According to r²SCAN, niobium gallium carbide MAX phase (Nb2GaC) has a vibrational entropy (50 K) of 6.4 J/(mol K), a vibrational entropy (100 K) of 27.2 J/(mol K), a vibrational entropy (200 K) of 67.2 J/(mol K), a vibrational entropy (298 K) of 98.0 J/(mol K), a vibrational entropy (600 K) of 160.4 J/(mol K) and a vibrational entropy (1000 K) of 209.6 J/(mol K).
According to r²SCAN, Ba₂AgZn₆Al (C2/m, no. 12) has an energy above hull of 86 meV/atom, a cohesive energy of 2.13 eV/atom, a states at Fermi level of 0.44 per eV per atom, an unenhanced Sommerfeld coefficient of 10.3 mJ/(mol K²) and a density of 5.75 g/cm³.
At the PET-OMAD-S (machine-learned potential) level, calcite lutetium borate (LuBO3) (R-3c, no. 167) shows a mean linear thermal expansion coefficient at 300 K of 11.27 10⁻⁶/K, a mean Grüneisen parameter at 300 K of 1.449, a heat capacity at constant pressure at 300 K of 88.50 J/(mol K) and an entropy at 298.15 K of 109.90 J/(mol K). Measurements on it find a linear thermal expansion coefficient of 13 10⁻⁶/K (calcite, along c).
According to r²SCAN, BaMnP₂S₈ (P-3, no. 147) has a vibrational entropy (50 K) of 35 J/(mol K), a vibrational entropy (100 K) of 110 J/(mol K), a vibrational entropy (200 K) of 242 J/(mol K), a vibrational entropy (298 K) of 340 J/(mol K), a vibrational entropy (600 K) of 534 J/(mol K) and a vibrational entropy (1000 K) of 683 J/(mol K).
At the PBEsol+DMFT level, B19 TiPd (Pmma) shows an electronic heat capacity coefficient γ of 7.242 mJ/(mol K²).
According to PBEsol+DMFT, IrNiGe₄ (P4/mmm, no. 123) has an electronic heat capacity coefficient γ of 4.524 mJ/(mol K²).
At the r2SCAN+rVV10 level, Ge₄₄As₈Se₃₁Te₁₇ glass (remark: a learned potential made the glass) shows a vibrational entropy at 300 K of 4.96 k_B per atom and a zero-point energy of 25.4 meV/atom.
At the r²SCAN level, La9In3O2 (P-3m1) shows an energy above hull of 59 meV/atom, a cohesive energy of 4.64 eV/atom, a states at Fermi level of 0.69 per eV per atom, an unenhanced Sommerfeld coefficient of 22.7 mJ/(mol K²) and a density of 6.70 g/cm³.
According to r²SCAN, ordered Si₀.₂₅Ge₀.₇₅C (P-43m, no. 215) has a mean linear thermal expansion coefficient at 300 K of 3.121 10⁻⁶/K, a mean Grüneisen parameter at 300 K of 0.828, a heat capacity at constant pressure at 300 K of 31.20 J/(mol K) and an entropy at 298.15 K of 24.98 J/(mol K).
At the PBEsol+DMFT level, Mn3FeB3C (Pm) (+0.8% biaxial strain in the (001) plane) shows an electronic heat capacity coefficient γ of 61.208 mJ/(mol K²).
At the r2SCAN+rVV10 level, amorphous Ge32S68 (remark: a learned potential made the glass) shows a vibrational entropy at 300 K of 3.67 k_B per atom and a zero-point energy of 43.2 meV/atom.
At the r²SCAN level, RhPd₃Sb₂ (C2/m, no. 12) shows an energy above hull of 115 meV/atom, a cohesive energy of 4.16 eV/atom, a states at Fermi level of 0.59 per eV per atom, an unenhanced Sommerfeld coefficient of 8.40 mJ/(mol K²), a density of 10.58 g/cm³ and a formation energy with spin-orbit coupling of -0.343 eV/atom.
At the PBEsol level, ScNiAs (F-43m) shows a lowest optical phonon at the zone centre (negative if imaginary) of 216.4 cm⁻¹, a mean electronic relative permittivity of 17.44, a mean linear thermal expansion coefficient at 300 K of 9.996 10⁻⁶/K, a mean Grüneisen parameter at 300 K of 1.624, a heat capacity at constant pressure at 300 K of 69.75 J/(mol K) and an entropy at 298.15 K of 82.89 J/(mol K).
According to r²SCAN, Sr₄PdZn (C2/c, no. 15) has an energy above hull of 67 meV/atom, a cohesive energy of 2.37 eV/atom, a states at Fermi level of 0.72 per eV per atom, an unenhanced Sommerfeld coefficient of 10.20 mJ/(mol K²) and a density of 3.91 g/cm³.
At the r²SCAN level, Zr₂Ni₂P₃ (C2/m, no. 12) shows an energy above hull of 30 meV/atom, a cohesive energy of 5.55 eV/atom, a states at Fermi level of 0.36 per eV per atom, an unenhanced Sommerfeld coefficient of 6.02 mJ/(mol K²) and a density of 6.19 g/cm³.
According to r2SCAN+rVV10, Cu2CdSnTe4 (I-42m) has an isochoric heat capacity (50 K) of 93.6 J/(mol K), an isochoric heat capacity (100 K) of 155.2 J/(mol K), an isochoric heat capacity (200 K) of 186.4 J/(mol K), an isochoric heat capacity (298 K) of 193.6 J/(mol K), an isochoric heat capacity (600 K) of 198.4 J/(mol K) and an isochoric heat capacity (1000 K) of 199.2 J/(mol K).
According to r²SCAN, Nb₄VRh₅ (P4/mmm, no. 123) has an energy above hull of 6 meV/atom, a cohesive energy of 6.21 eV/atom, a states at Fermi level of 0.77 per eV per atom, an unenhanced Sommerfeld coefficient of 18.2 mJ/(mol K²) and a density of 10.23 g/cm³.
At the r²SCAN level, Ba8Y4Cu12O27 (C2/m) shows an energy above hull of 9 meV/atom, a cohesive energy of 5.14 eV/atom, a states at Fermi level of 0.14 per eV per atom, an unenhanced Sommerfeld coefficient of 16.8 mJ/(mol K²) and a density of 6.33 g/cm³.
At the PBEsol level, CrVO4-type GaPO4 (Cmcm) shows a lowest optical phonon at the zone centre (negative if imaginary) of 112.5 cm⁻¹, a mean linear thermal expansion coefficient at 300 K of 9.047 10⁻⁶/K, a mean Grüneisen parameter at 300 K of 1.115, a heat capacity at constant pressure at 300 K of 98.76 J/(mol K) and an entropy at 298.15 K of 87.66 J/(mol K). In experiments on GaPO4 (P3121), the standard entropy is 105 J/(mol K) (298 K). In experiments on GaPO4 (alpha-quartz type, P3121), the heat capacity is 92.4 J/(mol K) (single crystal, 298 K). In experiments on GaPO4 (high-cristobalite, F-43m), the linear thermal expansion coefficient is 7.17 10⁻⁶/K (powder, above the low-high cristobalite transition, high-temperature XRD).
According to PET-OMAD-S (machine-learned potential), AuAgSe₄ (P2/c, no. 13) has a lowest optical phonon at the zone centre (negative if imaginary) of 52.89 cm⁻¹, a mean linear thermal expansion coefficient at 300 K of 17.78 10⁻⁶/K, a mean Grüneisen parameter at 300 K of 1.208, a heat capacity at constant pressure at 300 K of 146.88 J/(mol K) and an entropy at 298.15 K of 247.32 J/(mol K).
According to r²SCAN, Ca₃Au₂Pb (P4/mmm, no. 123) has an energy above hull of 12 meV/atom, a cohesive energy of 3.43 eV/atom, a states at Fermi level of 0.44 per eV per atom, an unenhanced Sommerfeld coefficient of 6.24 mJ/(mol K²), a density of 7.84 g/cm³ and a formation energy with spin-orbit coupling of -0.785 eV/atom.
At the r²SCAN level, LaMnSiN (P4/nmm) shows an energy above hull of 28 meV/atom, a cohesive energy of 5.18 eV/atom, a states at Fermi level of 0.17 per eV per atom, an unenhanced Sommerfeld coefficient of 1.56 mJ/(mol K²) and a density of 6.05 g/cm³.
According to r2SCAN+rVV10, La₄RhIrSe₂ (P2/m, no. 10) has an energy above hull of 55 meV/atom, a cohesive energy of 5.94 eV/atom, a states at Fermi level of 0.63 per eV per atom, an unenhanced Sommerfeld coefficient of 11.84 mJ/(mol K²), a density of 7.64 g/cm³ and a formation energy with spin-orbit coupling of -1.458 eV/atom.
At the r²SCAN level, Pt2Ag5Au5 (C2/m) shows an energy above hull of 21 meV/atom, a cohesive energy of 3.62 eV/atom, a states at Fermi level of 0.25 per eV per atom, an unenhanced Sommerfeld coefficient of 7.0 mJ/(mol K²), a density of 15.62 g/cm³ and a formation energy with spin-orbit coupling of -0.042 eV/atom.
According to r²SCAN, Pt₃Cu₂ (R-3m, no. 166) has an energy above hull of 19 meV/atom, a cohesive energy of 5.11 eV/atom, a states at Fermi level of 0.79 per eV per atom, an unenhanced Sommerfeld coefficient of 9.30 mJ/(mol K²), a density of 16.94 g/cm³ and a formation energy with spin-orbit coupling of -0.142 eV/atom.
According to r²SCAN, α-triphosphorus pentanitride (P3N5) (C2/c, no. 15) has a vibrational entropy (50 K) of 4.0 J/(mol K), a vibrational entropy (100 K) of 16.8 J/(mol K), a vibrational entropy (200 K) of 52.8 J/(mol K), a vibrational entropy (298 K) of 88.8 J/(mol K), a vibrational entropy (600 K) of 183.2 J/(mol K) and a vibrational entropy (1000 K) of 271.2 J/(mol K).
At the r²SCAN level, ZrPt₆Al (P4/mmm, no. 123) shows an energy above hull of 1 meV/atom, a cohesive energy of 6.35 eV/atom, a states at Fermi level of 0.48 per eV per atom, an unenhanced Sommerfeld coefficient of 9.04 mJ/(mol K²), a density of 17.25 g/cm³ and a formation energy with spin-orbit coupling of -0.898 eV/atom.
According to PBEsol+DMFT, Zr₂TiPt₄Si₄ (Immm, no. 71) (ε_[010] = -2.4%, uniaxial) has an electronic heat capacity coefficient γ of 7.39 mJ/(mol K²).
At the r²SCAN level, Lu₂TiO₅ (Pnma, no. 62) shows a vibrational entropy (50 K) of 11.2 J/(mol K), a vibrational entropy (100 K) of 40.8 J/(mol K), a vibrational entropy (200 K) of 105.6 J/(mol K), a vibrational entropy (298 K) of 160.8 J/(mol K), a vibrational entropy (600 K) of 280.8 J/(mol K) and a vibrational entropy (1000 K) of 377.6 J/(mol K).
According to r2SCAN+U, Ca2CoTiO6 (P21/c) has a vibrational entropy (50 K) of 5 J/(mol K), a vibrational entropy (100 K) of 32 J/(mol K), a vibrational entropy (200 K) of 109 J/(mol K), a vibrational entropy (298 K) of 178 J/(mol K), a vibrational entropy (600 K) of 330 J/(mol K) and a vibrational entropy (1000 K) of 451 J/(mol K).
At the r2SCAN+rVV10 level, ordered SrSe₀.₅S₀.₅ (R-3m, no. 166) shows an isochoric heat capacity (50 K) of 17.4 J/(mol K), an isochoric heat capacity (100 K) of 35.4 J/(mol K), an isochoric heat capacity (200 K) of 45.4 J/(mol K), an isochoric heat capacity (298 K) of 47.8 J/(mol K), an isochoric heat capacity (600 K) of 49.4 J/(mol K) and an isochoric heat capacity (1000 K) of 49.6 J/(mol K).
At the r²SCAN level, Sc₆Ru₅Al₇ (P6₃/mcm, no. 193) shows an energy above hull of 0.0 meV/atom, a cohesive energy of 5.20 eV/atom, a states at Fermi level of 0.74 per eV per atom, an unenhanced Sommerfeld coefficient of 31.5 mJ/(mol K²) and a density of 5.31 g/cm³.